Simulation summary

With DFT-r2SCAN, we obtain for the dilute limit of Co doping in Ru7 Ta1 [P-6m2] a heat of solution of Co of 0.32 eV, a heat of solution of Co at saturation of 0.32 eV and a change of volume by one atom of Co of -6.6 Å³.